Simulation summary

When the thallium lead protactinium bromide Tl2PbPaBr8 (P2/m, no. 10) is calculated with r2SCAN+rVV10, the mean Bader basin volume (Tl) is 33.2 Å³, the mean Bader basin volume (Pb) is 26.0 Å³, the mean Bader basin volume (Pa) is 20.9 Å³ and the mean Bader basin volume (Br) is 41.4 Å³.
We ran r2SCAN+rVV10 on BaIrBi2 intermetallic (Cmcm, no. 63) and found that its states at the Fermi level per eV per atom of its element (Ba 5d) is 0.26, its states at the Fermi level per eV per atom of its element (Ir 5d) is 0.66, its states at the Fermi level per eV per atom of its element (Bi 6s) is 0.048 and its states at the Fermi level per eV per atom of its element (Bi 6p) is 0.36.
When monoclinic CrBiO3 is calculated with DFT (r2SCAN), the shear modulus is 82 GPa and the Young's modulus is 207 GPa.
When La4IrSn8 intermetallic (Pmm2, no. 25) is calculated with DFT (r2SCAN), the elastic constant (C11) is 117 GPa, the elastic constant (C12) is 41.1 GPa, the elastic constant (C13) is 40.2 GPa, the elastic constant (C22) is 106 GPa, the elastic constant (C23) is 42.9 GPa and the elastic constant (C33) is 65.1 GPa.
When Ca2Sb2O7 (C2/m, no. 12) is calculated with Hartree-Fock (remark: without LO-TO splitting), the top optical phonon is 969 cm⁻¹.
When CdAg2SiSe2Te2 (Pc, no. 7) is calculated with vdW-DF-cx (remark: doubtful: it includes the strain energy of another functional's geometry), the energy relative to the Fmm2 order is -8.546 meV/atom.
We ran DFT (r2SCAN) on the calcium lutetium oxide CaLu2O4 (Fd-3m, no. 227) (remark: without LO-TO splitting) and found that its top optical phonon is 590 cm⁻¹.
We ran HISS on hexagonal close-packed Ar (remark: doubtful) and found that its hole mass (harmonic mean over directions) is 3.648 m_e.
When NdIr2Si2 (P4/nmm) is calculated with DFT (r2SCAN), the width of hyperbolic range is 0.00 eV and the mean interband ε2 from 800 to 2500 nm is 30.
When a (100)-oriented film of RhCo2Pt intermetallic (approx. thickness 7 Å, Ni instead of the outermost Co) is calculated with HISS, the net moment is 1.16 μB per atom.
We ran r2SCAN + spin-orbit coupling on Ti6Mn5Ir intermetallic (Immm, no. 71) and found that its spin magnetisation is 0.23 T.
When N_O in GaI3O9 (P63, no. 173) (equilibrated with the material's decomposition phases, lattice site 6c (0.13, 0.55, 0.79)) is calculated with r2SCAN with HSE06 band edges (remark: further charges may be stable), the formation energy with Fermi level in mid gap is 5.17 eV.
We ran MS-PBEl on the tungsten zirconium carbide WZrC2 (P-6, no. 174) and found that its density of states within about 0.4 eV of the Fermi level is 0.495 states/eV per atom.
We ran HSE06 + spin-orbit coupling on In0.75Al0.25As0.5625P0.4375/In0.625Al0.375As on InP(001) and found that its electron barrier from the first layer into the second is -0.028 eV, its hole barrier from the first layer into the second is -0.129 eV, its calculated first layer's gap is 1.305 eV and its calculated second layer's gap is 1.149 eV.
We ran r2SCAN + spin-orbit coupling on VNiPt2 intermetallic (I4/mmm, no. 139) and found that its orbital moments (spins along [110], V) is 0.008 μB and its orbital moments (spins along [110], Ni) is 0.019 μB.
When Zn3CdBi2P2N8 (P1) is calculated with hybrid DFT (HSE06), the density is 7.306 g/cm³, the mean distance to the nearest neighbour is 1.832 Å, the lattice constant a is 5.164 Å, the lattice constant b is 5.433 Å, the lattice constant c is 7.295 Å and the mean distance from the Bi site to its 4 nearest neighbours is 2.346 Å.